{"formula": "MgRb₂I₄", "sg": "P2₁/m, monoclinic", "xc": "r2SCAN+rVV10", "volume of the conventional unit cell [Å³]": 621.5, "number of atoms in the cell": 14}
{"formula": "CoMnAs", "sg": "Pnma, orthorhombic", "xc": "r²SCAN", "conventional cell volume (Z = 4) [Å³]": 159.4, "volume per atom [Å³]": 13.28}
{"formula": "Zn6B2C3O3", "sg": "Pmm2", "xc": "LDA", "unit cell volume [Å³]": 153.6, "number of formula units Z": 1}
{"formula": "BaSrCa8", "sg": "P4/m", "xc": "GGA-PBEsol", "conventional cell volume (10 atoms) [Å³]": 432.6, "volume per atom [Å³]": 43.26}
{"formula": "In₃CuSe₅", "sg": "P1, triclinic", "xc": "r2SCANh", "unit cell volume (9 atoms) [Å³]": 245.4, "volume per atom [Å³]": 27.27}
{"formula": "CuMoZr₆", "sg": "Pmmm, orthorhombic", "xc": "GGA-PBEsol", "conventional cell volume [Å³]": 158.2, "number of atoms in the cell": 8, "volume per atom [Å³]": 19.78}
{"formula": "ErRbO₂", "sg": "R-3m, rhombohedral", "xc": "GGA-PBEsol", "unit-cell volume (hexagonal axes, Z = 3) [Å³]": 197.4, "volume per atom [Å³]": 16.45}
{"formula": "SrZn2Sb2", "sg": "P-3m1", "xc": "GGA-PBEsol", "unit cell volume (5 atoms) [Å³]": 131.9, "volume per atom [Å³]": 26.38}
{"formula": "Pd₂Mo₃", "sg": "I4/mmm, tetragonal", "xc": "r²SCAN", "volume of the unit cell (Z = 2) [Å³]": 151.4}
{"formula": "In₃Pd₄Hf₂", "sg": "P-3m1, trigonal", "xc": "r²SCAN", "unit cell volume (9 atoms) [Å³]": 163.3, "volume per atom [Å³]": 18.15}
{"formula": "CuHfGe", "sg": "P4/nmm, tetragonal", "xc": "GGA-PBEsol", "conventional cell volume [Å³]": 93.36, "number of formula units Z": 2}
{"formula": "AuLaGe", "sg": "P6₃mc, hexagonal", "xc": "GGA-PBEsol", "unit cell volume [Å³]": 137.9, "number of formula units Z": 2}
{"formula": "B19 IrW", "xc": "LDA", "unit cell volume (4 atoms) [Å³]": 57.62}
{"formula": "AlCu₂La₂", "sg": "C2/c, monoclinic", "xc": "r²SCAN", "volume of the unit cell (Z = 4) [Å³]": 451.0, "volume per atom [Å³]": 22.55}
{"formula": "alpha-AgSO₄", "sg": "C2/c, monoclinic", "xc": "r2SCAN+rVV10", "unit cell volume [Å³]": 1209, "number of formula units Z": 16, "volume per atom [Å³]": 12.59}
{"formula": "YInN2", "sg": "R-3m", "xc": "GGA-PBE", "conventional cell volume (hexagonal axes, Z = 6) [Å³]": 333.3}
{"formula": "Be₂CaSi₂", "sg": "I4/mmm, tetragonal", "xc": "r²SCAN", "volume of the unit cell [Å³]": 150.8, "number of formula units Z": 2, "volume per atom [Å³]": 15.08}
{"formula": "MgZrCuAg", "sg": "F-43m", "xc": "TM", "unit cell volume [Å³]": 276.1, "number of atoms in the cell": 16}
{"formula": "Ti₂Co₃YN₄", "sg": "P2₁/m, monoclinic", "xc": "r²SCAN", "cell volume [Å³]": 421.2, "number of formula units Z": 4}
{"formula": "ordered BeSe₀.₇₅S₀.₂₅", "sg": "P-43m, cubic", "xc": "GGA-PBE", "volume of the conventional unit cell [Å³]": 133.4, "number of atoms in the cell": 8}
{"formula": "Cd₄Te₃Se", "sg": "P-43m, cubic", "xc": "PET-MAD-S 1.6+D3(BJ) (machine-learned potential)", "unit cell volume [Å³]": 263.8, "number of formula units Z": 1}
{"formula": "Ti₂NpO₆", "sg": "C2/m, monoclinic", "xc": "r2SCAN+U", "unit-cell volume [Å³]": 223.6, "number of formula units Z": 2}
{"formula": "ScAlTiO5", "sg": "P21/c", "xc": "r²SCAN", "unit-cell volume (Z = 4) [Å³]": 360.6, "volume per atom [Å³]": 11.27}
{"formula": "B2 HfRu", "xc": "PET-MAD-S 1.6 (machine-learned potential)", "unit cell volume [Å³]": 33.98, "number of atoms in the cell": 2, "volume per atom [Å³]": 16.99}
{"formula": "InSn4Te5", "sg": "R-3m", "xc": "r²SCAN", "cell volume (hexagonal axes, 30 atoms) [Å³]": 954.0, "volume per atom [Å³]": 31.80}
{"formula": "CuZrSi₂", "sg": "P4/nmm, tetragonal", "xc": "GGA-PBEsol", "unit cell volume (Z = 2) [Å³]": 121.1, "volume per atom [Å³]": 15.14}
{"formula": "AlGa₂B₂As₅", "sg": "R3m, rhombohedral", "xc": "GGA-PBEsol", "cell volume (hexagonal axes, Z = 3) [Å³]": 567.2}
{"formula": "AlGa₃P₄", "sg": "Pmm2, orthorhombic", "xc": "PBE+D3(BJ)", "volume of the unit cell [Å³]": 164.5, "number of formula units Z": 1}
{"formula": "BiHgP", "sg": "R3m, rhombohedral", "xc": "GGA-PBEsol", "volume of the conventional unit cell (hexagonal axes, Z = 3) [Å³]": 235.6, "volume per atom [Å³]": 26.18}
{"formula": "Ag2Al2SeS3", "sg": "C2", "xc": "r²SCAN", "unit cell volume [Å³]": 352.3, "number of formula units Z": 2, "volume per atom [Å³]": 22.02}
{"formula": "rock salt LiCl", "xc": "r2SCAN+rVV10", "unit-cell volume (8 atoms) [Å³]": 131.1, "volume per atom [Å³]": 16.39}
{"formula": "orthorhombic SiS₂", "xc": "HSE06+D3", "unit cell volume [Å³]": 278.6, "number of formula units Z": 4}